DFT results

When cubic elemental potassium (space group Im-3m, No. 229) is calculated with LDA, the unit cell volume is 127.1 Å³ and the number of atoms in the cell is 2.

We ran r²SCAN+rVV10 on triclinic C6H7K2NO9S (space group P-1, No. 2) and found that its unit-cell volume (Z = 2) is 592.8 Å³ and its volume per atom is 11.40 Å³.

We ran HSE on tetragonal ScCaAs (space group P4/nmm, No. 129) and found that its conventional cell volume (6 atoms) is 140.7 Å³.

We ran mBEEF on tetragonal Ga2AgPd (space group P4/mmm, No. 123) and found that its unit cell volume is 61.77 Å³ and its number of atoms in the cell is 4.

We ran PET-MAD-S 1.6 (machine-learned potential) on cubic ordered W0.5Mo0.5O3 (space group Fm-3m, No. 225) and found that its unit-cell volume is 436.6 Å³, its number of atoms in the cell is 32 and its volume per atom is 13.64 Å³.

When orthorhombic CoTl3O6 (space group Cmc21, No. 36) is calculated with r²SCAN+U, the conventional cell volume (Z = 4) is 540.8 Å³.

When Pt5Ni (space group Cmmm) is calculated with r²SCAN, the cell volume is 176.2 Å³ and the number of atoms in the cell is 12.

When Ba2SSe (space group R3m) is calculated with PET-MAD-S 1.6 (machine-learned potential), the unit cell volume (hexagonal axes, 12 atoms) is 415.4 Å³.

We ran r²SCAN+rVV10 on orthorhombic MnCuRb2Br6 (space group Pbam, No. 55) and found that its unit cell volume (20 atoms) is 566.0 Å³.

We ran SevenNet-0 (machine-learned potential) on beta-HgS (space group F-43m) and found that its unit cell volume (8 atoms) is 217.1 Å³.

When cubic dipotassium hexabromorhenate is calculated with LDA (remark: not the ground state), the volume of the conventional unit cell is 1011 Å³ and the number of formula units Z is 4.

When beta-NaFeO2-type lithium gallium diselenide is calculated with LDA, the unit cell volume is 354.4 Å³ and the number of formula units Z is 4.

We ran PET-OMAD-S (machine-learned potential) on monoclinic cadmium metastannate (space group C2/m, No. 12) and found that its unit cell volume (20 atoms) is 266.3 Å³ and its volume per atom is 13.31 Å³.

When triclinic CuAsN2 (space group P1, No. 1) is calculated with GGA-PBEsol, the volume of the unit cell is 185.6 Å³ and the number of atoms in the cell is 16.

We ran SevenNet-l3i5 (machine-learned potential) on BP (space group Fm-3m) and found that its cell volume V (8 atoms) is 85.26 Å³.

We ran GGA-PBE on SnBi (space group P63/mmc) and found that its volume of the conventional unit cell is 130.6 Å³, its number of formula units Z is 2 and its volume per atom is 32.65 Å³.

When trigonal ScBaNaF6 (space group P-31c, No. 163) is calculated with r²SCAN, the cell volume (Z = 2) is 305.6 Å³ and the volume per atom is 16.98 Å³.

When tetragonal Hg2CuBS4 (space group I-4, No. 82) is calculated with PET-OMAD-S (machine-learned potential), the cell volume (16 atoms) is 299.1 Å³ and the volume per atom is 18.69 Å³.

When HgZn4S3Se2 (space group R3m) is calculated with GGA-PBEsol, the conventional cell volume (hexagonal axes, 30 atoms) is 650.3 Å³ and the volume per atom is 21.68 Å³.

We ran r²SCAN+rVV10 on monoclinic Sn2K2S5 (space group C2/c, No. 15) and found that its unit cell volume is 939.6 Å³ and its number of atoms in the cell is 36.

We ran rVV10 on orthorhombic dicopper telluride (space group Cmcm, No. 63) and found that its unit cell volume (Z = 4) is 243.6 Å³.

When tetragonal Mn2CoCuSe4 (space group I-4, No. 82) is calculated with r²SCAN, the volume of the unit cell is 358.7 Å³ and the number of atoms in the cell is 16.

When zinc-blende aluminum monophosphide (space group F-43m, No. 216) is calculated with GGA-PBEsol, the unit cell volume (Z = 4) is 163.6 Å³ and the volume per atom is 20.45 Å³.

When monoclinic K3Cs3Br2ClI3 (space group Cm, No. 8) is calculated with LDA, the unit cell volume (24 atoms) is 948.2 Å³.

We ran GGA-PBEsol on cubic MoNiSrBaO6 (space group F-43m, No. 216) and found that its volume of the unit cell is 493.0 Å³ and its number of formula units Z is 4.

We ran GGA-PBEsol on monoclinic TiZrAs2O (space group C2/m, No. 12) and found that its volume of the conventional unit cell (20 atoms) is 351.5 Å³.

We ran GGA-PBEsol on orthorhombic BiZr2Y2Sb (space group Cmcm, No. 63) and found that its cell volume (Z = 4) is 598.8 Å³.

When hexagonal ordered ZnSe0.5Te0.5 (space group P-6m2, No. 187) is calculated with WC, the unit-cell volume (4 atoms) is 82.55 Å³.

When rhombohedral TiGa2MgO6 (space group R3, No. 146) is calculated with r²SCAN, the cell volume (hexagonal axes, Z = 3) is 297.3 Å³ and the volume per atom is 9.910 Å³.

When tetragonal Ru2HfSc2La2Ba2As2O8 (space group I4/mmm, No. 139) is calculated with r²SCAN, the unit cell volume (38 atoms) is 593.9 Å³.

When tetragonal TiCuCsN2 (space group P-4m2, No. 115) is calculated with GGA-PBEsol, the volume of the unit cell is 86.09 Å³, the number of formula units Z is 1 and the volume per atom is 17.22 Å³.

When hexagonal MoCo6Si6 (space group P6/mmm, No. 191) is calculated with GFN1-xTB (tight binding), the unit cell volume is 161.8 Å³, the number of atoms in the cell is 13 and the volume per atom is 12.44 Å³.